Calculated properties

When VGe2 on InGaAs2 (001) is calculated with r2SCAN with HSE06 band edges (remark: this method failed its lab check), the electron injection barrier is -0.06 eV and the hole injection barrier is 0.58 eV.